Calculated properties

1. Cr2Ta3O12 (P2/c, #13): r²SCAN cell volume 1080 Å³, number of formula units Z 4
2. BaAs2N (C2/m): HISS cell volume (16 atoms) 365.9 Å³
3. CrRh4 (I4/m, #87): rMS-RPBEl cell volume (10 atoms) 135.6 Å³
4. IrSn2 (Im-3m, #229): r²SCAN cell volume 859.3 Å³, number of atoms in the cell 42
5. cubic tripotassium bismuthide: SevenNet-l3i5 (machine-learned potential) cell volume (16 atoms) 665.0 Å³, volume per atom 41.56 Å³
6. B2 ruthenium monoaluminide (Pm-3m, #221): PBEsol cell volume 26.36 Å³, number of formula units Z 1
7. InGa3Sb4 (Cm, #8): r²SCAN cell volume 486.0 Å³, number of formula units Z 2
8. Na4LiRuO4 (C2): SevenNet-0 (machine-learned potential) cell volume 278.2 Å³, number of atoms in the cell 20, volume per atom 13.91 Å³
9. MnAl2B2 (P4/mbm, #127): optB86b-vdW cell volume 97.68 Å³, number of atoms in the cell 10, volume per atom 9.768 Å³
10. Sc4CO3 (C2/m, #12): r²SCAN cell volume (16 atoms) 182.7 Å³
11. Hf4GaS8 (F-43m, #216): HSE06 cell volume 1132 Å³, number of formula units Z 4
12. HgZn3Se2S2 (Fmm2, #42): HSE06 cell volume (32 atoms) 732.5 Å³
13. zabuyelite (dilithium carbonate) (C2/c, #15): r2SCAN+rVV10 cell volume (24 atoms) 227.0 Å³
14. Ti2PbO2 (I4/mmm, #139): r2SCAN+rVV10 cell volume (10 atoms) 145.8 Å³, volume per atom 14.58 Å³
15. YPdAl2 (Cmcm, #63): r²SCAN cell volume (16 atoms) 304.3 Å³
16. YScGaN3 (Pmmm, #47): PBE cell volume 146.5 Å³, number of atoms in the cell 12, volume per atom 12.21 Å³